Computed values

formula	symmetry	functional	result
C₈H₂Ag₅N₅O₉	P-1, no. 2	r²SCAN+rVV10	distance to the convex hull 784 meV/atom; cohesion energy 4.46 eV/atom; volumetric mass density 4.10 g/cc
CrSeCl	P3m1, no. 156	r²SCAN+rVV10	distance to the convex hull 0.0 meV/atom; cohesion energy 3.77 eV/atom; volumetric mass density 4.29 g/cc
La2AsH3	C2/m	r²SCAN	distance to the convex hull 57 meV/atom; cohesion energy 3.99 eV/atom; volumetric mass density 5.72 g/cc
thallium plutonium bromide TlPu₂Br₆	P-31m, no. 162	r²SCAN+rVV10	distance to the convex hull 48 meV/atom; cohesion energy 3.76 eV/atom; volumetric mass density 5.75 g/cc; spin-orbit-corrected formation energy per atom -1.616 eV/atom
K2BO2(OH)	Pnma	r²SCAN	distance to the convex hull 0.0 meV/atom; cohesion energy 4.72 eV/atom; volumetric mass density 2.31 g/cc
Na6SnCl8	Fm-3m	r²SCAN+rVV10	distance to the convex hull 28 meV/atom; cohesion energy 3.32 eV/atom; volumetric mass density 2.54 g/cc; spin-orbit-corrected formation energy per atom -1.933 eV/atom
KC₂N₂I	C2/m, no. 12	r²SCAN+rVV10	distance to the convex hull 639 meV/atom; cohesion energy 4.51 eV/atom; volumetric mass density 2.55 g/cc; spin-orbit-corrected formation energy per atom 0.061 eV/atom
Ra₃NCl₃	C2/m, no. 12	r²SCAN+rVV10	distance to the convex hull 75 meV/atom; cohesion energy 4.00 eV/atom; volumetric mass density 5.45 g/cc; spin-orbit-corrected formation energy per atom -2.033 eV/atom